First-principles data

When Na<sub>2</sub>YV<sub>5</sub>O<sub>15</sub> (Cmmm) is calculated with PBE+U, the volume of the conventional unit cell is 537.7 Å³ and the number of atoms in the cell is 46.
We ran rev-vdW-DF2 on Lu<sub>2</sub>In<sub>4</sub>C<sub>3</sub>At<sub>6</sub> (C2/m) and found that its volume of the conventional unit cell is 799.0 Å³ and its number of formula units Z is 2.
When SrW<sub>3</sub> (Pm-3n) is calculated with DFT (r2SCAN), the volume of the conventional unit cell is 151.1 Å³ and the number of atoms in the cell is 8.
We ran DFT (PBE) on BaPbTi<sub>2</sub>O<sub>6</sub> (I4mm) and found that its volume of the conventional unit cell is 271.3 Å³ and its number of atoms in the cell is 20.
When antiperovskite Sr<sub>3</sub>SnO is calculated with DFT (r2SCAN), the volume of the conventional unit cell (Z = 1) is 136.3 Å³.
We ran DFT (r2SCAN) on molybdenum phosphide (P-6m2) and found that its volume of the conventional unit cell is 28.86 Å³ and its number of formula units Z is 1.
We ran DFT (PBEsol) on schneiderhöhnite (Fe<sub>4</sub>As<sub>5</sub>O<sub>13</sub>) (remark: not the ground state; doubtful: the cell isn't fully relaxed) and found that its volume of the conventional unit cell (Z = 2) is 584.9 Å³ and its volume per atom is 13.29 Å³.
When molybdenum trisulfide (Pnma) is calculated with rev-vdW-DF2, the volume of the conventional unit cell (Z = 4) is 381.9 Å³.
When NiAs-type SnCu (P6<sub>3</sub>/mmc) is calculated with r2SCAN+D3(BJ), the volume of the conventional unit cell is 73.01 Å³, the number of atoms in the cell is 4 and the volume per atom is 18.25 Å³.
We ran DFT (PBE) on In<sub>4</sub>PN<sub>3</sub> (P-43m) and found that its volume of the conventional unit cell is 148.9 Å³, its number of atoms in the cell is 8 and its volume per atom is 18.62 Å³.
When alpha-titanium (P6<sub>3</sub>/mmc) is calculated with PBEsol, at 300 K with vibrations, on the crystal relaxed again in that, the volume of the conventional unit cell (2 atoms) is 33.72 Å³.
When SrSn2As2 (R-3m) is calculated with DFT (PBEsol), the volume of the conventional unit cell (hexagonal axes, Z = 3) is 407.7 Å³ and the volume per atom is 27.18 Å³.
When tungsten mononitride (P6<sub>3</sub>mc) is calculated with DFT (PBE), the volume of the conventional unit cell (4 atoms) is 47.63 Å³.
When PdAgGa2 (Amm2) is calculated with DFT (r2SCAN), the volume of the conventional unit cell (24 atoms) is 391.0 Å³.
When GeOF<sub>2</sub> (Cc) is calculated with hybrid DFT (HSE06), the volume of the conventional unit cell (16 atoms) is 198.6 Å³ and the volume per atom is 12.41 Å³.
We ran HSEsol on EuMgIn11Al3F24 (Cmmm) and found that its volume of the conventional unit cell is 1364 Å³, its number of atoms in the cell is 80 and its volume per atom is 17.05 Å³.
When Cs<sub>2</sub>AgIBr<sub>2</sub> (Pnma) is calculated with HSEsol, the volume of the conventional unit cell (24 atoms) is 967.2 Å³.
We ran PET-OMat-S+D3(BJ) (machine-learned potential) on CaSnS<sub>2</sub> (P4/mmm) and found that its volume of the conventional unit cell is 93.65 Å³ and its number of atoms in the cell is 4.
We ran rev-vdW-DF2 on indium oxychloride (Pmmn) and found that its volume of the conventional unit cell (6 atoms) is 119.0 Å³ and its volume per atom is 19.83 Å³.
We ran DFT-LDA on NaBiSe<sub>2</sub> (R-3m) and found that its volume of the conventional unit cell (hexagonal axes, 12 atoms) is 304.2 Å³.
When Sr<sub>3</sub>Cu<sub>2</sub>RuO<sub>9</sub> (P-3m1) is calculated with r2SCAN+U, the volume of the conventional unit cell (15 atoms) is 175.7 Å³.
We ran DFT (r2SCAN) on Hf<sub>4</sub>N<sub>5</sub> (I4/m) and found that its volume of the conventional unit cell is 225.9 Å³, its number of atoms in the cell is 18 and its volume per atom is 12.55 Å³.
We ran PET-OMat-S (machine-learned potential) on VZrRuN<sub>3</sub> (P-6) and found that its volume of the conventional unit cell (Z = 1) is 65.05 Å³.
When Sc<sub>2</sub>PC<sub>2</sub> (I4/mmm) is calculated with PET-OMAD-S (machine-learned potential), the volume of the conventional unit cell (Z = 2) is 123.2 Å³ and the volume per atom is 12.32 Å³.